Simulation summary

When ZnAl2S4 (Fd-3m) is calculated with PET-OMat-S (machine-learned potential), the volume of the conventional unit cell (Z = 8) is 1026 Å³ and the volume per atom is 18.31 Å³.
We ran DFT (PBEsol) on tetragonal tungsten(VI) oxide (P4/nmm) and found that its volume of the conventional unit cell is 109.8 Å³ and its number of formula units Z is 2.
We ran PBE+D3(BJ) on monoclinic TaZrS4 (P2/m) and found that its volume of the conventional unit cell is 119.5 Å³ and its number of formula units Z is 1.
When tetragonal Cr5Ge3 (I4/mcm) is calculated with BEEF-vdW, the volume of the conventional unit cell is 428.8 Å³ and the number of atoms in the cell is 32.
We ran DFT (PBE) on wurtzite indium phosphide (P6_3mc) and found that its volume of the conventional unit cell (4 atoms) is 105.8 Å³ and its volume per atom is 26.44 Å³.
We ran EAM (force field) on hexagonal AgZr3 (P-6m2) and found that its volume of the conventional unit cell is 87.65 Å³, its number of atoms in the cell is 4 and its volume per atom is 21.91 Å³.
We ran vdW-DF3-opt1 on rhombohedral GeSi3 (R3m) and found that its volume of the conventional unit cell (hexagonal axes) is 249.4 Å³ and its number of formula units Z is 3.
When BeMnO2 (I-42d) is calculated with PBEsol+U (remark: not the ground state), the volume of the conventional unit cell (Z = 4) is 156.6 Å³ and the volume per atom is 9.786 Å³.
We ran DFT (PBE) on hexagonal manganese diboride (P6/mmm) (remark: not the ground state) and found that its volume of the conventional unit cell (3 atoms) is 22.63 Å³.
When hexagonal ordered Ba0.5Ca0.5O (P-6m2) is calculated with r2SCAN meta-GGA, the volume of the conventional unit cell is 68.27 Å³ and the number of atoms in the cell is 4.
When orthorhombic K2PtAs2 (Cmcm) is calculated with r2SCAN meta-GGA, the volume of the conventional unit cell (Z = 4) is 546.4 Å³.
We ran r2SCAN meta-GGA on cubic Ni20Zn3B6 (Fm-3m) and found that its volume of the conventional unit cell is 1122 Å³ and its number of atoms in the cell is 116.
We ran revPBE+D3 on Tl2Te (C2/c) and found that its volume of the conventional unit cell (Z = 44) is 4306 Å³ and its volume per atom is 32.62 Å³.
We ran HSE06 hybrid DFT on hexagonal TaNb2N3 (P-62c) and found that its volume of the conventional unit cell is 134.9 Å³, its number of atoms in the cell is 12 and its volume per atom is 11.24 Å³.
When rhombohedral In4CdAs4S (R3m) is calculated with DFT (PBE), the volume of the conventional unit cell (hexagonal axes) is 870.5 Å³, the number of atoms in the cell is 30 and the volume per atom is 29.02 Å³.
We ran DFT (PBEsol) on orthorhombic Mo8Co3Ir5 (Fmm2) and found that its volume of the conventional unit cell (64 atoms) is 885.8 Å³.
When orthorhombic PbTiN2 (Ima2) is calculated with PET-OMat-S (machine-learned potential), the volume of the conventional unit cell (16 atoms) is 260.5 Å³.
We ran DFT (PBEsol) on CrS (P63/mmc) (remark: not the ground state) and found that its volume of the conventional unit cell (4 atoms) is 53.55 Å³ and its volume per atom is 13.39 Å³.
We ran HSE06+D3 on triclinic Si2Te2I (P-1) and found that its volume of the conventional unit cell is 365.2 Å³, its number of atoms in the cell is 10 and its volume per atom is 36.52 Å³.
When Rb2NaNbO4 (I-42m) is calculated with TM, the volume of the conventional unit cell is 329.2 Å³ and the number of formula units Z is 2.
When trigonal NaYZn2S4 (P-3m1) is calculated with r2SCAN+rVV10, the volume of the conventional unit cell (Z = 1) is 168.4 Å³.
We ran r2SCAN meta-GGA on monoclinic Ba2Y2O5 (C2/m) and found that its volume of the conventional unit cell is 312.8 Å³ and its number of atoms in the cell is 18.
We ran r2SCAN meta-GGA on tetragonal ZnZr3Ti2 (P4/mmm) and found that its volume of the conventional unit cell is 118.9 Å³, its number of formula units Z is 1 and its volume per atom is 19.81 Å³.
When monoclinic Ag2TeI4 (C2/m) is calculated with r2SCAN+rVV10, the volume of the conventional unit cell (Z = 2) is 519.7 Å³.